{"formula": "phosphorus oxynitride", "sg": "P212121, #19", "xc": "r2SCAN, averaged at 300 K, over all directions", "average hole effective mass [m₀]": 3.75}
{"formula": "Nd3WO6(BO3)", "sg": "P63, #173", "xc": "r²SCAN", "remark": "signs depend on the cell's orientation", "piezoelectric stress coefficient e14 [C/m²]": -0.17, "piezoelectric stress coefficient e15 [C/m²]": 0.49, "piezoelectric stress coefficient e31 [C/m²]": 0.48, "piezoelectric stress coefficient e33 [C/m²]": 0.63}
{"formula": "Na3Cu2O4", "sg": "P21/c, #14", "xc": "r²SCAN", "me* [m₀]": 1.20}
{"formula": "HfFeIrGa", "sg": "F-43m, #216", "xc": "r²SCAN", "Hf-projected ⟨ωph⟩ [cm-1]": 149, "Fe-projected ⟨ωph⟩ [cm-1]": 206, "Ir-projected ⟨ωph⟩ [cm-1]": 136, "Ga-projected ⟨ωph⟩ [cm-1]": 173}
{"formula": "Ca2VWO6", "sg": "I4/m, #87", "xc": "r2SCAN+U", "calculated band gap Eg [eV]": 1.21}
{"formula": "NaBa3Pu2O9", "sg": "Cm", "xc": "r²SCAN", "net spin moment [μB/atom]": 0.00}
{"formula": "Ba2LaPd9", "sg": "R-3m, #166", "xc": "r²SCAN", "heat of formation [eV atom⁻¹]": -0.60}
{"formula": "monoclinic tantalum diarsenide (10-1)/cubic ScPtSb(110)", "xc": "r2SCAN+rVV10", "remark": "this method failed a lab check: work of separation", "W_sep [J m-2]": 1.19}